Simulation summary

formula; space group; functional; result
C₆H₁₄N₄; C2/c, monoclinic; r²SCAN+rVV10; "average net Bader charge per C atom 0.63 e; average net Bader charge per H atom 0.05 e; average net Bader charge per N atom -1.10 e"
Ba₆Ca₂RuIr₃O₁₈; Cm, monoclinic; r²SCAN; "average net Bader charge per Ba atom 1.62 e; average net Bader charge per Ca atom 1.56 e; average net Bader charge per Ru atom 2.04 e; average net Bader charge per Ir atom 1.94 e; average net Bader charge per O atom -1.15 e"
ZrNbB4; P6/mmm; r²SCAN; "average net Bader charge per Zr atom 1.61 e; average net Bader charge per Nb atom 1.44 e; average net Bader charge per B atom -0.76 e"
Hf₂Co₂Ga; Immm, orthorhombic; r²SCAN; "average net Bader charge per Hf atom 1.44 e; average net Bader charge per Co atom -1.20 e; average net Bader charge per Ga atom -0.48 e"
CaLaCrVO6; Pc; r²SCAN+U; "average net Bader charge per Ca atom 1.61 e; average net Bader charge per La atom 2.15 e; average net Bader charge per Cr atom 1.88 e; average net Bader charge per V atom 2.20 e; average net Bader charge per O atom -1.31 e"
Sr₄AuN; I4₁/a, tetragonal; r²SCAN; "average net Bader charge per Sr atom 1.15 e; average net Bader charge per Au atom -2.47 e; average net Bader charge per N atom -2.13 e"
PdCrTiO₆; P4₂nm, tetragonal; r²SCAN; "average net Bader charge per Pd atom 1.58 e; average net Bader charge per Cr atom 2.10 e; average net Bader charge per Ti atom 2.37 e; average net Bader charge per O atom -1.01 e"
BaLa₅Sn₃; P6₃/mcm, hexagonal; r²SCAN; "average net Bader charge per Ba atom 0.87 e; average net Bader charge per La atom 0.97 e; average net Bader charge per Sn atom -1.90 e"